{"compound": "Bi2 Ge2 Pd1 Pt7", "space_group": "I4/mmm", "method": "DFT (r2SCAN)", "reflectance (450 nm) [%]": 62, "reflectance (550 nm) [%]": 66, "reflectance (633 nm) [%]": 69, "reflectance (650 nm) [%]": 70}
{"compound": "Ca2Al3Si4", "space_group": "Cmc21", "method": "DFT (r2SCAN)", "reflectance (450 nm) [%]": 63, "reflectance (550 nm) [%]": 64, "reflectance (633 nm) [%]": 64, "reflectance (650 nm) [%]": 64}
{"compound": "Co2 Nb1 Pd1", "space_group": "P4/mmm", "method": "DFT (r2SCAN)", "reflectance (450 nm) [%]": 69, "reflectance (550 nm) [%]": 67, "reflectance (633 nm) [%]": 67, "reflectance (650 nm) [%]": 67}
{"compound": "Al4 Ir2 Y1", "space_group": "Pnma", "method": "DFT (r2SCAN)", "reflectance (450 nm) [%]": 47, "reflectance (550 nm) [%]": 57, "reflectance (633 nm) [%]": 61, "reflectance (650 nm) [%]": 62}
{"compound": "Al1 Hf1 In1 Sc1", "space_group": "P4mm", "method": "DFT (r2SCAN)", "reflectance (450 nm) [%]": 47, "reflectance (550 nm) [%]": 46, "reflectance (633 nm) [%]": 48, "reflectance (650 nm) [%]": 49}
{"compound": "Hf", "space_group": "Fmm2", "method": "DFT (r2SCAN)", "reflectance (450 nm) [%]": 52, "reflectance (550 nm) [%]": 54, "reflectance (633 nm) [%]": 52, "reflectance (650 nm) [%]": 52}
{"compound": "CaSn3S4", "space_group": "Cmmm", "method": "DFT (r2SCAN)", "reflectance (450 nm) [%]": 43, "reflectance (550 nm) [%]": 41, "reflectance (633 nm) [%]": 41, "reflectance (650 nm) [%]": 41}
{"compound": "Au2 Mg5 Pd1 Sn2", "space_group": "P4/mbm", "method": "DFT (r2SCAN)", "reflectance (450 nm) [%]": 76, "reflectance (550 nm) [%]": 78, "reflectance (633 nm) [%]": 81, "reflectance (650 nm) [%]": 82}
{"compound": "La2 Mg1 Ni4 Sn3", "space_group": "P-4m2", "method": "DFT (r2SCAN)", "reflectance (450 nm) [%]": 42, "reflectance (550 nm) [%]": 45, "reflectance (633 nm) [%]": 50, "reflectance (650 nm) [%]": 52}
{"compound": "Fe1 Ti6 Zn1", "space_group": "I4/mmm", "method": "DFT (r2SCAN)", "reflectance (450 nm) [%]": 53, "reflectance (550 nm) [%]": 53, "reflectance (633 nm) [%]": 55, "reflectance (650 nm) [%]": 55}
{"compound": "Ru3 Si2 V2", "space_group": "R3m", "method": "DFT (r2SCAN)", "reflectance (450 nm) [%]": 60, "reflectance (550 nm) [%]": 59, "reflectance (633 nm) [%]": 60, "reflectance (650 nm) [%]": 60}
{"compound": "La1 Ni4 Sn1", "space_group": "Cmmm", "method": "DFT (r2SCAN)", "reflectance (450 nm) [%]": 50, "reflectance (550 nm) [%]": 57, "reflectance (633 nm) [%]": 63, "reflectance (650 nm) [%]": 63}
{"compound": "Hf6 N1 O1", "space_group": "R-3", "method": "DFT (r2SCAN)", "reflectance (450 nm) [%]": 47, "reflectance (550 nm) [%]": 47, "reflectance (633 nm) [%]": 49, "reflectance (650 nm) [%]": 50}
{"compound": "ordered LaIn0.5Al2.5", "space_group": "Amm2", "method": "DFT (r2SCAN)", "reflectance (450 nm) [%]": 60, "reflectance (550 nm) [%]": 63, "reflectance (633 nm) [%]": 65, "reflectance (650 nm) [%]": 64}
{"compound": "ordered Zr3In0.5Ga0.5", "space_group": "Pm-3", "method": "DFT (r2SCAN)", "reflectance (450 nm) [%]": 61, "reflectance (550 nm) [%]": 59, "reflectance (633 nm) [%]": 62, "reflectance (650 nm) [%]": 62}
{"compound": "Hf1 Si2 Zr2", "space_group": "P4/mbm", "method": "DFT (r2SCAN)", "reflectance (450 nm) [%]": 42, "reflectance (550 nm) [%]": 48, "reflectance (633 nm) [%]": 51, "reflectance (650 nm) [%]": 50}